Formula & Space group & System & Method & Result \\
\hline
BaCo2Si & P63/mmc & -3.6% biaxial strain in the (0001) plane, other dimensions held & PBEsol+DMFT & Sommerfeld coefficient γ 15.332 mJ/(mol K²) \\
tetragonal InPdSb4 & P4/mmm, no. 123 & - & PBEsol+DMFT & Sommerfeld coefficient γ 6.408 mJ/(mol K²) \\
tetragonal IrLaSr2Ba & P4/mmm, no. 123 & - & r²SCAN & energy above the convex hull 87 meV per atom; cohesive energy 3.58 eV atom⁻¹; total DOS at the Fermi energy 0.74 per eV per atom; Sommerfeld parameter γ from the bare DOS at EF 8.70 mJ/(mol K²); density ρ 5.04 g/cm³; energy of formation including the spin-orbit interaction -0.222 eV atom⁻¹ \\
tetragonal GaPt2CaSi & P4/nmm, no. 129 & - & r²SCAN & energy above the convex hull 0.0 meV per atom; cohesive energy 5.20 eV atom⁻¹; total DOS at the Fermi energy 0.53 per eV per atom; Sommerfeld parameter γ from the bare DOS at EF 6.20 mJ/(mol K²); density ρ 9.75 g/cm³; energy of formation including the spin-orbit interaction -0.990 eV atom⁻¹ \\
tetragonal ZnSrF4 & I4_1/a, no. 88 & - & r²SCAN & phonon contribution to the entropy (T = 50 K) 17.4 J/(mol K); phonon contribution to the entropy (T = 100 K) 54.6 J/(mol K); phonon contribution to the entropy (T = 200 K) 121.2 J/(mol K); phonon contribution to the entropy (T = 298 K) 171.0 J/(mol K); phonon contribution to the entropy (T = 600 K) 268.2 J/(mol K); phonon contribution to the entropy (T = 1000 K) 343.2 J/(mol K) \\
orthorhombic V4CrZrC2 & Amm2, no. 38 & 1/1 SL & PBEsol+DMFT & Sommerfeld coefficient γ 17.544 mJ/(mol K²) \\
orthorhombic MnTiB3 & Cmcm, no. 63 & - & r²SCAN & energy above the convex hull 26 meV per atom; cohesive energy 6.13 eV atom⁻¹; total DOS at the Fermi energy 0.22 per eV per atom; Sommerfeld parameter γ from the bare DOS at EF 2.55 mJ/(mol K²); density ρ 5.28 g/cm³ \\
orthorhombic CoKCs2F6 & Immm, no. 71 & - & r2SCAN+U & Cv (T = 50 K) 81 J/(mol K); Cv (T = 100 K) 147 J/(mol K); Cv (T = 200 K) 204 J/(mol K); Cv (T = 298 K) 226 J/(mol K); Cv (T = 600 K) 243 J/(mol K); Cv (T = 1000 K) 247 J/(mol K) \\